r²SCAN run on Co21B6Sb2 (Fm-3m) finished: formation energy = -0.1 eV per atom
r²SCAN run on RaSnWO6 (Pnma) finished: net magnetic moment = 0.0 μB per atom
r²SCAN with HSE06 band edges run on AgScSe2 (P-3m1), Nd substitutional on Ag, at the defect's most favorable μ limit (remark: further charges may be stable) finished: formation energy with Fermi level in mid gap = 1.66 eV
r²SCAN run on Nb2Fe5GeB2 (P4/mbm) finished: formation energy = -0.2 eV per atom
r²SCAN run on MgCdSi2P4 (I-4), (110) slab, P termination above CdSi, from the bulk band edges finished: surface electron affinity = 4.1 eV
r²SCAN+rVV10 run on TmAgTe2 (P-3m1) (remark: 4f levels left out) finished: energy above hull = 5 meV/atom, density = 7.99 g/cm³, formation energy with spin-orbit coupling = -1.033 eV/atom [observed: TmAgTe2 (trigonal, CuScS2 type, P3m1): density 7.93 g/cm³ (X-ray)]
r²SCAN with spin–orbit coupling run on In7AlP8 (F-43m), holes finished: highest power factor over relaxation time (300 K) = 15 ×10¹⁰ W/(m K² s), highest power factor over relaxation time (600 K) = 44 ×10¹⁰ W/(m K² s), highest power factor over relaxation time (900 K) = 71 ×10¹⁰ W/(m K² s)
r²SCAN run on PbBiMnO4 (Pbam) finished: net magnetic moment = 0.0 μB per atom
r²SCAN+rVV10 run on Cu2ZnMnTe4 (I-42m) finished: rms displacement along one axis at 0 K (Cu) = 0.053 Å, rms displacement along one axis at 0 K (Zn) = 0.053 Å, rms displacement along one axis at 0 K (Mn) = 0.052 Å, rms displacement along one axis at 0 K (Te) = 0.043 Å
r²SCAN with HSE06 band edges run on SrNH (Pnma), N vacancy, at the defect's most favorable μ limit (remark: further charges may be stable) finished: formation energy with Fermi level in mid gap = -0.31 eV
DFT-LDA run on SrGa6 (P4/mmm) finished: density of states within about 0.4 eV of the Fermi level = 0.302 states/eV per atom
PET-OMat-S+D3(BJ) (machine-learned potential) run on BiSb3S4Se2 (Cm) finished: bulk modulus = 34 GPa
r²SCAN run on CsNH2 (P1) finished: mean electron effective mass = 0.43 electron masses
r²SCAN and r²SCAN+rVV10 run on Mg3In2Se6 (R3) finished: electronic permittivity = 5.33, ionic permittivity = 3.13, refractive index = 2.31, birefringence = 0.010, reflectance below the gap = 0.156, electronic polarisability = 42.9 Å³ per formula unit
r²SCAN run on Y5NS5 (C2/m) finished: volume = 22 Å³ per atom
r²SCAN run on BaCaLa2Pt (P4/mmm) finished: resistivity times mean free path along worst axis = 30.0 ×10⁻¹⁶ Ω m²
r²SCAN+rVV10 run on tetragonal SrMoO4 (001)/tetragonal InGaP2 (001) [zincblende (100)] stack finished: work of separation = 0.85 J/m², shortest distance across = 2.06 Å, interface dipole = -1.04 eV
r²SCAN run on Mg8RhIn5 (I-4) finished: absorption of a small sphere in water (400 to 700 nm) = 9.0 μm²/μm³, absorption of a small sphere in water (700 to 1350 nm) = 2.0 μm²/μm³
r²SCAN+rVV10 run on fluorite CaF2 (111)/1L WSe2 stack (remark: an idealized interface; this method failed its lab check) finished: inverse interface capacitance with frozen ions = 11.4 m²/F, added equivalent oxide thickness with frozen ions = 4.0 Å
r²SCAN run on ZnInSbTe (P3m1) finished: shear modulus = 19 GPa, Young's modulus = 49 GPa
HSE06 with spin–orbit coupling run on Hg0.0625Zn0.125Cd0.8125S/Hg0.0625Zn0.9375S0.375Te0.625 interface on a (001) InP substrate finished: electron barrier from the first layer into the second = 0.742 eV, hole barrier from the first layer into the second = -1.032 eV, theoretical first layer's gap = 1.990 eV, theoretical second layer's gap = 1.700 eV
r²SCAN+U run on ZnCoF6 (R-3), (10-11) slab, half a plane of Zn termination above F finished: theoretical gap at face = 1.28 eV
r²SCAN run on InGaS3 (Cmc21) finished: onset of strong absorption (10 per μm) = 3.237 eV, reflectance at 589 nm = 21.67 %, refractive index at 589 nm = 2.742, extinction coefficient at 589 nm = 0.000, refractive index at 193 nm = 2.662, extinction coefficient at 193 nm = 2.052
r²SCAN with HSE06 band edges run on Ba3In2O6 (I4/mmm), interstitial O (remark: further charges may be stable) finished: emission width at 300 K (electron capture at charge -1) = 0.52 eV